{"formula": "rock-salt calcium sulfide", "sg": "Fm-3m, cubic", "case": "at 1 GPa", "xc": "DFT-LDA", "one-third of the trace of the high-frequency dielectric tensor": 5.442, "long-wavelength refractive index n∞ averaged over polarisation directions": 2.333, "birefringence (ne − no)": 0.000}
{"formula": "Zr2N", "sg": "P42/mnm, tetragonal", "case": "C replacing N, 1 in 8", "xc": "r²SCAN", "substitution energy E_sub [eV]": 1.97}
{"formula": "HfZr2N3", "sg": "I4/mmm", "xc": "PET-OMat-S (machine-learned potential)", "lowest optical-branch frequency at the BZ center (negative for an imaginary mode) [cm-1]": 134.2}
{"formula": "MgZn2P2", "sg": "P-3m1, trigonal", "xc": "LAK", "formation enthalpy [eV/atom]": -0.47}
{"formula": "Sr2(SeO3)(SeO4)", "sg": "P-1, triclinic", "xc": "r²SCAN", "r2SCAN high-frequency relative permittivity": 2.91}
{"formula": "Rb2CoPdF6", "sg": "C2/m, monoclinic", "xc": "r2SCAN+U", "maximum magnetic moment on an individual atom [μB]": 2.55, "net magnetization [T]": 0.00, "min(E_non-FM) − EFM [meV per magnetic atom]": -8}
{"formula": "NH5VSe2O7", "sg": "P21/m, monoclinic", "xc": "r²SCAN", "calculated density [g/cm3]": 3.41, "decomposition energy (negative if stable) [meV atom⁻¹]": 65, "energy of cohesion [eV/atom]": 3.99}
{"formula": "KSbCl4", "sg": "P2/c, monoclinic", "xc": "r2SCAN+rVV10", "formation enthalpy [eV/atom]": -1.50}
{"formula": "silver ditungstate", "sg": "P-1, triclinic", "xc": "r²SCAN", "formation enthalpy [eV/atom]": -1.73}
{"formula": "La2PdO2", "sg": "I4/mmm, tetragonal", "xc": "a learned potential, which relaxed it where DFT didn't", "relaxed volume (MLIP only) [A^3/atom]": 20.24, "formation energy from geometry optimization with a machine learning interatomic potential alone [eV/atom]": -2.675, "MLIP hull distance at the MLIP-optimized geometry [meV atom⁻¹]": 111}
{"formula": "B2 TiBe", "xc": "r²SCAN", "calculated density [g/cm3]": 3.76, "decomposition energy (negative if stable) [meV atom⁻¹]": 29, "N(EF) [per eV per atom]": 0.24}
{"formula": "TlI", "sg": "I4/m", "xc": "r2SCAN+rVV10", "calculated density [g/cm3]": 6.28, "decomposition energy (negative if stable) [meV atom⁻¹]": 114, "energy of cohesion [eV/atom]": 2.51, "expt.": "TlI (Cmcm): cohesive energy = 425 kJ/mol, or 2.2 eV per atom (heats of formation); TlI (phase not stated): density = 7.3 g/cm³ (one of two forms listed, form not named)"}
{"formula": "Cd2TaO3(BO3)", "sg": "Cmcm, orthorhombic", "xc": "DD-r2SCANH with spin-orbit coupling", "energy by which the lowest direct gap exceeds the band gap with the DD-r2SCANH functional [eV]": 0.07}
{"formula": "YTh3", "sg": "P-6m2, hexagonal", "xc": "GGA-PBEsol", "calculated density [g/cm3]": 10.68, "N(EF) [per eV per atom]": 1.28}
{"formula": "LaIr2B2C", "sg": "I4/mmm", "xc": "r²SCAN", "V/N [A^3/atom]": 13.1}
{"formula": "Tl2Sn2S3", "sg": "C2/c, monoclinic", "xc": "r2SCAN, averaged at 300 K", "average hole effective mass [mₑ]": 0.88}
{"formula": "Cr3RhN", "sg": "Pm-3m, cubic", "xc": "r²SCAN", "V/N [A^3/atom]": 12.1}
{"formula": "TlPb2Ta3O10", "sg": "Pmm2, orthorhombic", "xc": "r²SCAN", "electron DOS mass [mₑ]": 1.69, "smallest principal value of the conduction-band effective mass tensor [mₑ]": 0.40, "energy separation to the next conduction band at the CBM [eV]": 0.00, "m*_DOS,h [mₑ]": 0.85, "mh* along the lightest direction [mₑ]": 0.59, "maximum eigenvalue of the hole effective-mass tensor [mₑ]": 1.89}
{"formula": "RbBi", "sg": "Pmma, orthorhombic", "xc": "vdW-DF-cx", "V/N [A^3/atom]": 37.5}
{"formula": "CdSnGeS4", "sg": "I-4, tetragonal", "xc": "r2SCAN+rVV10", "net spin moment [μ_B/atom]": 0.00}
{"formula": "La2ThPt3Ge3", "sg": "Amm2", "xc": "r²SCAN", "calculated density [g/cm3]": 10.65, "energy of cohesion [eV/atom]": 5.90, "N(EF) [per eV per atom]": 0.717}
{"formula": "Y2Pt3Si", "sg": "P6/mmm", "xc": "r²SCAN", "calculated density [g/cm3]": 10.94, "energy of cohesion [eV/atom]": 6.21, "N(EF) [per eV per atom]": 0.585}
{"formula": "C15 HoAl2", "xc": "GGA-PBEsol", "remark": "4f moments left out", "net spin moment [μ_B/atom]": 0.00, "expt.": "saturation moment per atom = 3.05 μB"}
{"formula": "zinc silicon nitride", "sg": "P3m1, trigonal", "case": "+1% biaxial strain in the (10-10) plane", "xc": "GLLB-SC", "conduction-band effective mass [mₑ]": 0.26}